Calculated properties

- Pb2SeTe in P3m1: PBE volume of the conventional unit cell (4 atoms) 163.7 Å³
- Li2Nb5C3 in R-3m: r2SCAN+rVV10 unit cell volume (hexagonal axes) 450.3 Å³, number of formula units Z 3
- Na4Br3Cl in Pm-3m: rev-vdW-DF2 unit cell volume (8 atoms) 201.3 Å³
- In4N2PAs in I-42m: PBEsol unit-cell volume (16 atoms) 328.7 Å³
- Mg3Y2Hf in P4/mmm: r2SCAN conventional cell volume 151.9 Å³, number of atoms in the cell 6
- LaRhC2 in P41: r2SCAN volume of the unit cell (16 atoms) 242.9 Å³
- InScO3 in P3m1: PBE unit cell volume 61.10 Å³, number of formula units Z 1
- Cu2O3 in Pn-3m: LDA unit cell volume 96.16 Å³, number of formula units Z 2, volume per atom 9.616 Å³
- rutile RuO2: HSE06 unit-cell volume 61.22 Å³, number of atoms in the cell 6, volume per atom 10.20 Å³
- NpOI in P4/nmm: rVV10 cell volume V 149.9 Å³, number of atoms in the cell 6, volume per atom 24.99 Å³
- Ba8Au2P2TeSeS2 in Pm: r2SCAN unit-cell volume 586.9 Å³, number of formula units Z 1, volume per atom 36.68 Å³
- CsKI2F4 in C2/m: r2SCAN+rVV10 cell volume V 403.7 Å³, number of formula units Z 2
- NbS2Br2 in P-1: rVV10 volume of the conventional unit cell 248.6 Å³, number of atoms in the cell 10, volume per atom 24.86 Å³
- Fe4PtCo3 in C2/m: PBEsol unit cell volume 183.8 Å³, number of formula units Z 2
- NbW3S8 in R-3m: r2SCAN+D3(BJ) conventional cell volume (hexagonal axes, 36 atoms) 661.6 Å³
- CaAlSnN3 in R3m: r2SCAN conventional cell volume (hexagonal axes, 18 atoms) 221.6 Å³
- TiAl4C4 in P-3m1: r2SCAN unit cell volume (Z = 1) 99.90 Å³
- FeCoPt4Ni4 in P4mm: r2SCAN unit-cell volume (Z = 1) 128.3 Å³, volume per atom 12.83 Å³
- MoWN2 in P-6: r2SCAN unit cell volume 130.9 Å³, number of formula units Z 3
- RbWN2 in Fd-3m: PBEsol unit cell volume (Z = 8) 652.2 Å³
- alpha-Na2B4O7 in P-1: PBE0 cell volume (52 atoms) 597.0 Å³, volume per atom 11.48 Å³
- Ti5Pd in Cmmm: EAM (force field) cell volume V (Z = 2) 210.2 Å³, volume per atom 17.52 Å³
- kagome FeGe: r2SCAN unit-cell volume (6 atoms) 88.02 Å³
- PbGeSi3 in R3m: PET-MAD-S 1.6 (machine-learned potential) cell volume (hexagonal axes, Z = 6) 735.1 Å³
- InBO2 in R3c: r2SCAN unit cell volume (hexagonal axes, 72 atoms) 1166 Å³
- WPd4Au in Pmmm: r2SCAN volume of the unit cell (6 atoms) 91.80 Å³
- LaZrC in Pmmn: optB88-vdW cell volume 132.2 Å³, number of formula units Z 2, volume per atom 22.04 Å³
- GaBP2 in P-3m1: rVV10 (remark: doubtful: it relaxed to a cell whose proportions differ from the given one's by over 8%) unit cell volume 126.8 Å³, number of formula units Z 2, volume per atom 15.85 Å³
- cubic SrZrO3: PBE cell volume (5 atoms) 72.81 Å³
- Dy2O3 in Ia-3: BEEF-vdW conventional cell volume (80 atoms) 1230 Å³, volume per atom 15.37 Å³
- Sr2ZrRuO6 in P4/mmm: SevenNet-0 (machine-learned potential) volume of the unit cell 137.3 Å³, number of formula units Z 1
- MgAg2SnS4 in I-4: vdW-DF3-opt2 volume of the unit cell (16 atoms) 379.6 Å³